Calculated properties

Crystal, Symmetry, Method, Decomposition energy (negative if stable) [meV atom⁻¹]
orthorhombic LiTlPo, No. 62, r2SCAN+rVV10, -1
tetragonal CsBi4F13, No. 82, DFT (r2SCAN), 12